Task: estimate the DFT-r2SCAN result for tetragonal Y5Cu2Au3Al15 in I4mm.
Answer: volume per atom 18.9 Å^3/atom

Q: What does DFT-r2SCAN give for tetragonal Cs2GeCl5I in I4mm?
A: The volume per atom is 33.3 Å^3/atom.

Q: What does MS2 give for cubic CdAgRhH6 in F-43m?
A: The volume per atom is 8.8 Å^3/atom.

Task: estimate the DFT-r2SCAN result for monoclinic Ca2RhSi in Cc.
Answer: volume per atom 23.7 Å^3/atom

Q: What does DFT-r2SCAN give for tetragonal CoGaSn2Te in P4/mmm?
A: The volume per atom is 23.0 Å^3/atom.

Task: estimate the DFT-r2SCAN result for BiCu3Se3 in R-3.
Answer: volume per atom 21.0 Å^3/atom

Q: What does vdW-DF-cx give for L10 MnGa in P4/mmm?
A: The volume per atom is 12.9 Å^3/atom.

Task: estimate the DFT-r2SCAN result for rhombohedral Li4HoSc3Se8 in R-3m.
Answer: volume per atom 21.2 Å^3/atom

Q: What does DFT-PBEsol give for orthorhombic Mn2Co3Si in Cmmm?
A: The volume per atom is 10.9 Å^3/atom.

Task: estimate the DFT-r2SCAN result for Y2FeSi2 in C2/m.
Answer: volume per atom 19.5 Å^3/atom

Q: What does r2SCAN+rVV10 give for hexagonal CsTi3Bi5 in P6/mmm?
A: The volume per atom is 30.2 Å^3/atom.

Task: estimate the DFT-HSE06 result for tetragonal CuMg2GaS4 in I-4.
Answer: volume per atom 20.8 Å^3/atom

Task: estimate the DFT-r2SCAN result for monoclinic Sn3Bi2Se3Te3 in C2/m.
Answer: volume per atom 31.2 Å^3/atom

Q: What does r2SCAN+rVV10 give for La4SeS3 in Cmmm?
A: The volume per atom is 26.0 Å^3/atom.

Task: estimate the r2SCAN+rVV10 result for HfSnWSe6 in P1.
Answer: volume per atom 26.7 Å^3/atom

Q: What does DFT-HSE06 give for tetragonal BaIrGe in P4/nmm (+3% equibiaxial strain in (001)) (remark: doubtful: it relaxed to a cell whose proportions differ from the given one's by over 8%)?
A: The volume per atom is 30.4 Å^3/atom.